Computed values

Q: What does r2SCAN+rVV10 give for MnLa$_2$BaSe$_5$ in I4/mcm?
A: The maximum phonon wavenumber is 296 cm^-1, the zone-center wavenumber ν$_{LO}$ of the highest longitudinal mode is 296 cm^-1, the DOS-weighted average phonon frequency ω$_{av}$ is 120 cm^-1, the Debye temp. (from avg. phonon frequency) is 230 K, the widest phononic band gap is 40 cm^-1 and the zero-point energy correction is 22.3 meV/atom.

Q: What does DFT-r2SCAN give for Na$_2$C$_3$O$_2$ in C2/c?
A: The maximum phonon wavenumber is 2070 cm^-1, the zone-center wavenumber ν$_{LO}$ of the highest longitudinal mode is 2070 cm^-1, the DOS-weighted average phonon frequency ω$_{av}$ is 502 cm^-1, the Debye temp. (from avg. phonon frequency) is 963 K, the widest phononic band gap is 446 cm^-1 and the zero-point energy correction is 93.4 meV/atom.

Task: estimate the DFT-r2SCAN result for WCaBa$_2$O$_6$ in I4/m.
Answer: maximum phonon wavenumber 829 cm^-1, DOS-weighted average phonon frequency ω$_{av}$ 296 cm^-1, Debye temp. (from avg. phonon frequency) 567 K, widest phononic band gap 114 cm^-1, zero-point energy correction 55.0 meV/atom and specific heat at constant volume at 298 K 0.342 J/(g K)

Q: What does DFT-r2SCAN give for gamma-AlTi in P4/mmm?
A: The maximum phonon wavenumber is 337 cm^-1, the DOS-weighted average phonon frequency ω$_{av}$ is 245 cm^-1, the Debye temp. (from avg. phonon frequency) is 471 K, the widest phononic band gap is 0 cm^-1, the zero-point energy correction is 45.6 meV/atom and the specific heat at constant volume at 298 K is 0.590 J/(g K).

Task: estimate the DFT-r2SCAN result for Ba2MgC6O6N6 in R-3.
Answer: maximum phonon wavenumber 1589 cm^-1, zone-center wavenumber ν$_{LO}$ of the highest longitudinal mode 1589 cm^-1, DOS-weighted average phonon frequency ω$_{av}$ 657 cm^-1, Debye temp. (from avg. phonon frequency) 1260 K, widest phononic band gap 150 cm^-1 and zero-point energy correction 122.2 meV/atom

Task: estimate the DFT-r2SCAN result for InCa in Pm$\bar{3}$m.
Answer: maximum phonon wavenumber 193 cm^-1, DOS-weighted average phonon frequency ω$_{av}$ 114 cm^-1, Debye temp. (from avg. phonon frequency) 219 K, widest phononic band gap 36 cm^-1, zero-point energy correction 21.2 meV/atom and specific heat at constant volume at 298 K 0.312 J/(g K)

Q: What does r2SCAN+rVV10 give for PbCs$_2$O$_2$ in P$\bar{1}$?
A: The maximum phonon wavenumber is 525 cm^-1, the zone-center wavenumber ν$_{LO}$ of the highest longitudinal mode is 525 cm^-1, the DOS-weighted average phonon frequency ω$_{av}$ is 165 cm^-1, the Debye temp. (from avg. phonon frequency) is 317 K, the widest phononic band gap is 25 cm^-1 and the zero-point energy correction is 30.7 meV/atom.

Q: What does DFT-r2SCAN give for Sr2MgOsO6 in I4/m (remark: may be too low, without LO-TO splitting)?
A: The maximum phonon wavenumber is 818 cm^-1.

Q: What does DFT-r2SCAN give for ZrCaS$_3$ in Pnma?
A: The maximum phonon wavenumber is 360 cm^-1, the zone-center wavenumber ν$_{LO}$ of the highest longitudinal mode is 360 cm^-1, the DOS-weighted average phonon frequency ω$_{av}$ is 210 cm^-1, the Debye temp. (from avg. phonon frequency) is 402 K, the widest phononic band gap is 0 cm^-1 and the zero-point energy correction is 39.0 meV/atom.

Q: What does DFT-r2SCAN give for CuLiO$_2$ in C2/m?
A: The maximum phonon wavenumber is 727 cm^-1, the zone-center wavenumber ν$_{LO}$ of the highest longitudinal mode is 727 cm^-1, the DOS-weighted average phonon frequency ω$_{av}$ is 374 cm^-1, the Debye temp. (from avg. phonon frequency) is 717 K, the widest phononic band gap is 15 cm^-1 and the zero-point energy correction is 69.5 meV/atom.

Task: estimate the DFT-r2SCAN result for AuBaSeF in Cmme.
Answer: maximum phonon wavenumber 318 cm^-1, zone-center wavenumber ν$_{LO}$ of the highest longitudinal mode 318 cm^-1, DOS-weighted average phonon frequency ω$_{av}$ 130 cm^-1, Debye temp. (from avg. phonon frequency) 249 K, widest phononic band gap 28 cm^-1 and zero-point energy correction 24.2 meV/atom

Q: What does r2SCAN+U give for VZrO$_4$ in C2/m?
A: The maximum phonon wavenumber is 1000 cm^-1, the zone-center wavenumber ν$_{LO}$ of the highest longitudinal mode is 1000 cm^-1, the DOS-weighted average phonon frequency ω$_{av}$ is 381 cm^-1, the Debye temp. (from avg. phonon frequency) is 730 K, the widest phononic band gap is 79 cm^-1 and the zero-point energy correction is 70.8 meV/atom.

Task: estimate the r2SCAN+rVV10 result for C$_3$H$_5$Cl$_3$MnN$_2$ in C2/c.
Answer: maximum phonon wavenumber 3281 cm^-1, DOS-weighted average phonon frequency ω$_{av}$ 925 cm^-1, Debye temp. (from avg. phonon frequency) 1775 K, widest phononic band gap 1487 cm^-1, zero-point energy correction 172.1 meV/atom and specific heat at constant volume at 298 K 0.761 J/(g K)

Q: What does r2SCAN+rVV10 give for CuLaSe$_2$ in P2$_1$/c (remark: may be too low, without LO-TO splitting)?
A: The maximum phonon wavenumber is 240 cm^-1.

Q: What does DFT-r2SCAN give for Ca2FeN2 in C2/m?
A: The maximum phonon wavenumber is 681 cm^-1, the zone-center wavenumber ν$_{LO}$ of the highest longitudinal mode is 681 cm^-1, the DOS-weighted average phonon frequency ω$_{av}$ is 307 cm^-1, the Debye temp. (from avg. phonon frequency) is 589 K, the widest phononic band gap is 75 cm^-1 and the zero-point energy correction is 57.1 meV/atom.

Q: What does r2SCAN+rVV10 give for ScBi$_3$S$_6$ in P2$_1$/m?
A: The maximum phonon wavenumber is 331 cm^-1, the zone-center wavenumber ν$_{LO}$ of the highest longitudinal mode is 331 cm^-1, the DOS-weighted average phonon frequency ω$_{av}$ is 168 cm^-1, the Debye temp. (from avg. phonon frequency) is 321 K, the widest phononic band gap is 0 cm^-1 and the zero-point energy correction is 31.2 meV/atom.

Task: estimate the DFT-r2SCAN result for V$_4$SnS$_8$ in F$\bar{4}$3m (remark: may be too low, without LO-TO splitting).
Answer: maximum phonon wavenumber 418 cm^-1

Q: What does r2SCAN+rVV10 give for RbLiBr2 in Cmcm (remark: has imaginary modes)?
A: The maximum phonon wavenumber is 372 cm^-1 and the zone-center wavenumber ν$_{LO}$ of the highest longitudinal mode is 372 cm^-1.

Task: estimate the DFT-r2SCAN result for RhMnP in P$\bar{6}$2m.
Answer: maximum phonon wavenumber 410 cm^-1, DOS-weighted average phonon frequency ω$_{av}$ 206 cm^-1, Debye temp. (from avg. phonon frequency) 396 K, widest phononic band gap 38 cm^-1, zero-point energy correction 38.4 meV/atom and specific heat at constant volume at 298 K 0.360 J/(g K)

Task: estimate the DFT-r2SCAN result for beta-NbBiO$_4$.
Answer: maximum phonon wavenumber 888 cm^-1, DOS-weighted average phonon frequency ω$_{av}$ 325 cm^-1, Debye temp. (from avg. phonon frequency) 624 K, widest phononic band gap 0 cm^-1, zero-point energy correction 60.5 meV/atom and specific heat at constant volume at 298 K 0.324 J/(g K)